We ran r²SCAN on a substitutional nickel impurity at the aluminum site (NiAl) in amorphous Al3NO3 (mean of the individual site values) (remark: the same calculation in HSE06 failed its lab check in oxides; a learned potential made the glass) and found that its ε(+/0) − Ev is 0.27 eV, its acceptor ionization energy (0/-) is 1.34 eV and its ε(-/2-) − Ev is 3.73 eV.
When Ir1 La8 Ni2 [C2/m] is calculated with r²SCAN, the D_calc is 6.71 g/cc.
We ran r²SCAN+rVV10 on Pt3Sn(111) on MoO2(100) (tugarinovite structure) (remark: this method failed its lab check) and found that its interfacial work of separation is 1.68 J/m², its W_adh (upper limit 2 × metal surface energy) is 1.68 J/m² and its contact angle θ is 91 deg.
When Al9 Hf1 Sc2 [P4/mmm] is calculated with r²SCAN, the mean Sc Bader volume is 11.5 Å³, the mean Hf Bader volume is 17.1 Å³ and the mean Al Bader volume is 18.1 Å³.